Calculated properties

ZrSi$_{2}$O$_{6}$ (space group C2/c, monoclinic), Co$_{Zr}$ center, in the growth environment that most promotes this defect
functional: r2SCAN with HSE06 band edges
remark: further charges may be stable
defect formation energy with E$_{F}$ halfway between the VBM and CBM: 1.00 eV

ZnIn$_{2}$GaSn$_{2}$ (space group Ibam, orthorhombic)
functional: r²SCAN
L* value: 92
CIELAB a*: 0.00
CIELAB b* (+ yellow, − blue): 0.00
CIELAB chroma: 0.00

KMgIrH$_{6}$ (space group P312, trigonal)
functional: r²SCAN
valence-band separation E$_{v1}$ − E$_{v2}$: 0.00 eV

K$_{2}$BaCdBr$_{6}$ (space group R3, rhombohedral)
functional: r2SCAN+rVV10
m$_{n}$* parallel to the (001) plane: 0.52 mₑ
electron mass parallel to the c-axis: 0.49 mₑ